Simulation summary

Calculations on monoclinic Na3FeO3 (P2_1/c) with r²SCAN+U yield a Na RMS displacement per axis at 298 K of 0.115 Å, a Fe RMS displacement per axis at 298 K of 0.079 Å and an O RMS displacement per axis at 298 K of 0.101 Å.

Calculations on hexagonal ZrPtZn (P-62m) with HSEsol yield a DOS near E_F (about ±0.2 eV) of 0.477 states/eV per atom.

Calculations on orthorhombic Ba6SrCa (Amm2) with r2SCAN yield a d ln M/d ln V of 0.40 and a bulk modulus of 9.1 GPa.

With r²SCAN with HSE06 band edges, we obtain for a magnesium-on-yttrium substitution (Mg_Y) in monoclinic YSnF7 (P2_1/c) (remark: further charges may be stable) a 300 K emission peak width (FWHM) for capture of a CBM electron by the 0 charge state of 0.91 eV.